monoclinic LiSrAuS2 (space group P2/c)
functional: r²SCAN
calculated smallest direct gap including spin–orbit coupling (SOC): 2.69 eV

tetragonal Cu3InTe4 (space group I-42m)
functional: r²SCAN+rVV10
E_f: -0.19 eV per atom

h-yttrium indate, oxygen self-interstitial, in the growth limit that most favours this defect
functional: r²SCAN with HSE06 band edges
E_form at the VBM (q = +2): 1.18 eV
E_form at the VBM (q = +1): 1.61 eV
E_form at the VBM (q = 0): 2.54 eV
E_form at the VBM (q = -1): 4.68 eV
E_form at the VBM (q = -2): 6.87 eV

orthorhombic Pd4Cu5 (space group Immm)
functional: r²SCAN
EFG tensor eigenvalue Vzz for Pd: 1.19 ×10²¹ V/m²
EFG asymmetry parameter η at the Pd site: 0.91
Pd NQCC (absolute value): 19.1 MHz
highest nuclear quadrupole resonance frequency of palladium: 5.12 MHz

PbInBr2Cl (space group Cmcm)
functional: r²SCAN+rVV10
mean atomic volume: 32.4 Å³ per atom

RhPt2Zn (space group Cmmm), -4.5% biaxial strain in the (001) plane
functional: LDA
lowest zone-center optical phonon frequency (negative if imaginary): 73.54 1/cm

tetragonal AuGeSb2 (space group I-42d)
functional: r²SCAN+rVV10
⟨V_Bader⟩(Au): 30.0 Å3
⟨V_Bader⟩(Ge): 25.1 Å3
⟨V_Bader⟩(Sb): 30.2 Å3

trigonal SiH (space group P-3m1)
functional: r²SCAN+rVV10
E_f: 0.05 eV per atom

LaIn3 (space group Pm-3m)
functional: r²SCAN
bulk elastic modulus: 55 GPa

tetragonal ZrTiGe2Te2 (space group P4mm)
functional: r²SCAN+rVV10
E_f: -0.77 eV per atom

rhombohedral In4BN2As3 (space group R3m)
functional: GGA-PBEsol
mean atomic volume: 19.8 Å³ per atom

La2Se2S (space group Cmc21)
functional: r²SCAN+rVV10
EFG tensor eigenvalue Vzz for S: -1.71 ×10²¹ V/m²
EFG asymmetry parameter η at the S site: 0.45
S NQCC (absolute value): 2.87 MHz
highest nuclear quadrupole resonance frequency of sulfur: 1.48 MHz